Calculations on Ca2H2In2Yb (space group I4/mmm) with the free ion's multiplets yield a free-ion μ_eff of the f ion at 300 K of 0.00 μ_B.

Calculations on CaSm3C (space group Pm-3m) with the free ion's multiplets yield a free-ion μ_eff of the f ion at 300 K of 1.6 μ_B.

Calculations on Eu2O4Si (space group C2/m) with the free ion's multiplets yield a free-ion μ_eff of the f ion at 300 K of 7.9 μ_B.

With the free ion's multiplets, we obtain for Cu2InSm (space group Fm-3m) a free-ion μ_eff of the f ion at 300 K of 1.6 μ_B.

With the free ion's multiplets, we obtain for PmTaO4 (space group P21/c) a free-ion μ_eff of the f ion at 300 K of 2.9 μ_B.

Calculations on O4SrYb3 (space group Pm-3m) with the free ion's multiplets yield a free-ion μ_eff of the f ion at 300 K of 0.00 μ_B.

Calculations on BEuO3 (space group R-3c) with the free ion's multiplets yield a free-ion μ_eff of the f ion at 300 K of 3.1 μ_B.